DFT results

Mg on Na's site in K3NaTh2O6 in C2/c (in the growth that favours it most) was studied in r²SCAN with HSE06 band edges, where its formation energy with the Fermi level at midgap equals 0.98 eV.
Within r2SCAN, NdRh2Ge2 in I4/mmm is found to have a density of 9.10 g cm⁻³, a decomposition energy (negative if stable) of -64 meV atom⁻¹ and a DOS at the Fermi level of 0.53 per eV per atom.
tetragonal Al4Au4Sr in #87 was studied in r2SCAN, where its partial DOS of Sr 4d states at EF per eV and Sr atom equals 0.38, its partial DOS of Au 5d states at EF per eV and Au atom equals 0.032 and its partial DOS of Al 3p states at EF per eV and Al atom equals 0.16.
monoclinic Co3Hg2CeF12 in #12 was studied in r²SCAN+U, where its effective density of states at the valence band edge at 300 K equals 4e+20 cm⁻³, its separation of the two highest valence bands in the VBM spin channel equals 0.11 eV and its energy spacing ΔE between the α- and β-spin valence-band tops equals 0.17 eV.
Within r²SCAN+rVV10, RbCdBr3 in Pnma is found to have a √⟨u²⟩ per Cartesian component for Rb at 298 K of 0.160 Å, a √⟨u²⟩ per Cartesian component for Cd at 298 K of 0.146 Å and a √⟨u²⟩ per Cartesian component for Br at 298 K of 0.144 Å.
hexagonal CaGe2 (calcium digermanide) in #186 was studied in HSE06+SOC, where its undoped electrical conductivity over relaxation time along the a axis at 300 K equals 52 ×10¹⁸ per Ω m s, its undoped electrical conductivity over relaxation time along the a axis at 600 K equals 53 ×10¹⁸ per Ω m s, its undoped electrical conductivity over relaxation time along the a axis at 900 K equals 56 ×10¹⁸ per Ω m s, its relaxation-time-normalized electrical conductivity of the undoped crystal parallel to the c axis at 300 K equals 51 ×10¹⁸ per Ω m s, its relaxation-time-normalized electrical conductivity of the undoped crystal parallel to the c axis at 600 K equals 53 ×10¹⁸ per Ω m s and its relaxation-time-normalized electrical conductivity of the undoped crystal parallel to the c axis at 900 K equals 55 ×10¹⁸ per Ω m s.
Within r2SCAN, a configurationally random alloy of (La0.25Dy0.75)2O3 in #206 is found to have an alloy formation energy relative to the end members of 20.0 meV atom⁻¹, an enthalpic interaction parameter of 0.267 eV per shared site, a density of 7.64 g cm⁻³ and a deviation from Vegard's law, (V − V_Vegard)/V_Vegard of -0.1 %.
Within r2SCAN, trigonal Al2Ga2AsSb3 in #156 is found to have a lowest ω_opt(Γ) (< 0 if imaginary) of 41.83 cm⁻¹ and a phonon thermal conductivity perpendicular to the c-axis at 300 K of 24.09 W/(m·K).
moncheite (platinum ditelluride) was studied in PBEsol, where its lowest ω_opt(Γ) (< 0 if imaginary) equals 105.6 cm⁻¹.
Within r2SCAN, monoclinic Fe2La2Si2B in #12 is found to have a G of 47.1 GPa, a modulus of elasticity of 117 GPa, a Poisson ratio of 0.24, a density of 5.82 g cm⁻³, an incompressibility K of 69.8 GPa and a universal anisotropic index of 1.4.
rhombohedral RuUH6 in #166 was studied in r²SCAN shifted to the HSE06 gap, where its calculated absorption threshold measured from the band-gap energy equals 0.18 eV, its lowest photon energy with direct absorption coefficient α_dir ≥ 10 μm⁻¹ equals 2.91 eV, its absorption coefficient at 589 nm from direct transitions equals 0.00 per μm and its ideal solar cell efficiency for a 0.5 μm thick absorber with direct absorption only equals 12.2 %.
monoclinic TaSe3 (tantalum triselenide) in #11 (at 600 kelvin) was studied in r²SCAN+rVV10 (remark: metallic, and in good metals electrons carry most of the heat; the lattice part leaves out scattering by electrons, so may be too high), where its grain-interior phonon thermal conductivity parallel to a at 100 nm grain size equals 0.35 W/(m·K), its κL ∥ b (within one 100 nm grain) equals 3.3 W/(m·K) and its c-axis lattice thermal conductivity of a single 100 nm grain equals 0.66 W/(m·K).